Computed values

1. monoclinic Fe3BiO6 (#15): r2SCAN+U+rVV10 volume of the unit cell 497.6 Å³, number of atoms in the cell 40
2. galena (lead sulphide) (#225): rev-vdW-DF2 volume of the unit cell 213.2 Å³, number of formula units Z 4
3. monoclinic CdCu2SiTe2S2 (#5): r2SCAN meta-GGA volume of the unit cell 371.4 Å³, number of atoms in the cell 16
4. orthorhombic PbTi3 (#63): MACE-MPA-0 (machine-learned potential) volume of the unit cell 297.7 Å³, number of formula units Z 4
5. monoclinic Ag2InYSr2Se6 (#8): r2SCAN meta-GGA volume of the unit cell (24 atoms) 618.1 Å³
6. tetragonal TiZrCaBaO6 (#99): r2SCAN meta-GGA volume of the unit cell 135.7 Å³, number of atoms in the cell 10
7. rock-salt tin antimonide: DFT (PBE) volume of the unit cell 237.1 Å³, number of atoms in the cell 8
8. tetragonal Au2LaGe2 (#139): MS2 volume of the unit cell 203.3 Å³, number of atoms in the cell 10
9. Na2Ni2O5 (P1): r2SCAN+U volume of the unit cell (18 atoms) 191.7 Å³
10. PtPd2Au (P4/mmm): r2SCAN meta-GGA volume of the unit cell (Z = 1) 62.42 Å³
11. monoclinic ZnHgI4 (#15): vdW-DF-cx volume of the unit cell 1821 Å³, number of formula units Z 8, volume per atom 37.93 Å³
12. orthorhombic Nb3TaP4 (#25): PET-OMat-S (machine-learned potential) volume of the unit cell (8 atoms) 129.1 Å³
13. YIn4P5 (I-4m2): PET-OMat-S (machine-learned potential) volume of the unit cell 548.2 Å³, number of formula units Z 2, volume per atom 27.41 Å³
14. tetragonal Co2Nb2SiGe (#115): revTPSS volume of the unit cell 87.98 Å³, number of atoms in the cell 6
15. triclinic MoCu8Tl23Br48 (#2): r2SCAN+U+rVV10 volume of the unit cell (Z = 1) 2333 Å³, volume per atom 29.16 Å³
16. B3 silver(I) bromide: PET-MAD-S 1.6 (machine-learned potential) volume of the unit cell (8 atoms) 244.0 Å³
17. hexagonal cupric sulfide: MACE-MPA-0 (machine-learned potential) volume of the unit cell 205.6 Å³, number of atoms in the cell 12
18. orthorhombic MnMo2W (#44): r2SCAN meta-GGA volume of the unit cell 115.7 Å³, number of atoms in the cell 8, volume per atom 14.46 Å³
19. cubic CaNaAs (#216): r2SCAN+rVV10 volume of the unit cell 327.4 Å³, number of formula units Z 4
20. tetragonal ScZn2LiO4 (#82): MACE-MPA-0 (machine-learned potential) volume of the unit cell 198.8 Å³, number of formula units Z 2
21. Gd2ZrO5 (Cmcm): r2SCAN meta-GGA volume of the unit cell 517.4 Å³, number of formula units Z 4
22. D019 Rh3Mo (#194): r2SCAN meta-GGA volume of the unit cell (8 atoms) 112.0 Å³
23. orthorhombic Rh5Ta (#65): r2SCAN+D3(BJ)-ATM volume of the unit cell (12 atoms) 170.1 Å³
24. rhombohedral Sb2Ga2S3Te3 (#160): rev-vdW-DF2 volume of the unit cell (hexagonal axes) 762.5 Å³, number of atoms in the cell 30